Computed values

We ran revPBE on trigonal InGaN2 (P3m1) and found that its volume of the conventional unit cell (4 atoms) is 57.41 Å³ and its volume per atom is 14.35 Å³.

We ran r2SCAN meta-GGA on tetragonal MoSiSb (P4/nmm) and found that its unit cell volume (6 atoms) is 105.1 Å³.

When trigonal TaW2N3 (P31m) is calculated with r2SCAN meta-GGA, the unit cell volume (12 atoms) is 145.7 Å³.

When monoclinic Ag3Cl4F (Cc) is calculated with r²SCAN+rVV10, the conventional cell volume (Z = 4) is 694.4 Å³ and the volume per atom is 21.70 Å³.

We ran DFT-LDA on rhombohedral La2ScAlO6 (R-3) and found that its unit cell volume (hexagonal axes) is 348.5 Å³ and its number of atoms in the cell is 30.

We ran EAM (force field) on W2Cu5Pt7Pd2 (I-42m) and found that its volume of the unit cell (32 atoms) is 449.9 Å³.

We ran r2SCAN meta-GGA on orthorhombic CuZn2AlSe4 (Pmn21) and found that its conventional cell volume (Z = 2) is 355.2 Å³ and its volume per atom is 22.20 Å³.

We ran SevenNet-0 (machine-learned potential) on tetragonal CaMnSi (P4/nmm) and found that its unit cell volume is 116.8 Å³ and its number of formula units Z is 2.

When Hf3Pt2Se10 (C2/m) is calculated with HSE06+D3, the conventional cell volume is 732.7 Å³, the number of formula units Z is 2 and the volume per atom is 24.42 Å³.

When orthorhombic Mo2WVS8 (Pmm2) is calculated with GFN1-xTB (tight binding) (remark: doubtful: it relaxed to a cell whose proportions differ from the given one's by over 8%), the volume of the conventional unit cell is 201.3 Å³ and the number of atoms in the cell is 12.

We ran SOGGA on Au2InPd2Sb (P-4m2) and found that its cell volume V is 119.8 Å³ and its number of atoms in the cell is 6.

We ran MS0 on cubic HgMg3Te4 (P-43m) and found that its unit cell volume (8 atoms) is 272.2 Å³.

We ran r2SCAN meta-GGA on tetragonal BaGdB4C4 (P4/mbm) and found that its conventional cell volume is 236.8 Å³, its number of atoms in the cell is 20 and its volume per atom is 11.84 Å³.

When tetragonal PdMg (P4/mmm) is calculated with DFT (PBEsol), the conventional cell volume is 30.98 Å³ and the number of formula units Z is 1.

When Hf2RhHg3 (P4mm) is calculated with OFR2, the volume of the unit cell (Z = 1) is 116.9 Å³ and the volume per atom is 19.48 Å³.

We ran rVV10 on orthorhombic InB2N2P (Amm2) and found that its unit-cell volume is 346.1 Å³, its number of atoms in the cell is 24 and its volume per atom is 14.42 Å³.

When RhTeS2 (R-3m) is calculated with DFT (PBEsol), the unit-cell volume (hexagonal axes, 12 atoms) is 247.5 Å³.

When In3NO3 (R-3m) is calculated with r²SCAN+rVV10, the unit-cell volume (hexagonal axes, 42 atoms) is 570.9 Å³.

We ran DFT-LDA on tetragonal AgZn2AlO4 (I-42m) and found that its cell volume (Z = 2) is 186.8 Å³.

We ran r2SCAN meta-GGA on orthorhombic KTiO(AsO4) (KTA) (Pna21) and found that its cell volume V (64 atoms) is 933.1 Å³.

We ran GAM on orthorhombic ZrMoSi (Pnma) and found that its conventional cell volume (Z = 4) is 195.0 Å³ and its volume per atom is 16.25 Å³.

When monoclinic Na3NiGa2O6 (C2/m) is calculated with r²SCAN+U, the unit-cell volume is 241.7 Å³ and the number of atoms in the cell is 24.

When Bi4Se3 (C2/m) is calculated with optPBE-vdW, the cell volume (Z = 2) is 460.5 Å³.

When rhombohedral LiMg3Zn6Al2 (R3m) is calculated with HSE06 hybrid DFT, the volume of the conventional unit cell (hexagonal axes) is 612.7 Å³ and the number of atoms in the cell is 36.

We ran r2SCAN meta-GGA on α-cesium tin triiodide and found that its volume of the unit cell is 240.8 Å³, its number of atoms in the cell is 5 and its volume per atom is 48.15 Å³.

When monoclinic Cs2Tl2Se3 (C2/m) is calculated with r²SCAN+rVV10, the volume of the unit cell (14 atoms) is 537.7 Å³.

We ran r2SCAN meta-GGA on rhombohedral CoFe3O6 (R3) and found that its cell volume V (hexagonal axes, Z = 3) is 288.3 Å³.

When tetragonal TaVMoRu (P4mm) is calculated with HSE06 hybrid DFT, the unit cell volume is 59.58 Å³ and the number of formula units Z is 1.

When zinc blende cadmium(II) telluride (F-43m) is calculated with PET-OMat-S (machine-learned potential), the unit cell volume is 291.1 Å³ and the number of atoms in the cell is 8.

We ran r2SCAN meta-GGA on MoPd2Au2 (P-3m1) and found that its conventional cell volume is 80.45 Å³, its number of atoms in the cell is 5 and its volume per atom is 16.09 Å³.

We ran r2SCAN meta-GGA on monoclinic Nb6Si (C2/m) and found that its conventional cell volume is 2454 Å³ and its number of formula units Z is 20.

We ran DFT (PBE) on orthorhombic VRu2Ir5 (Cmmm) and found that its cell volume V (16 atoms) is 226.2 Å³.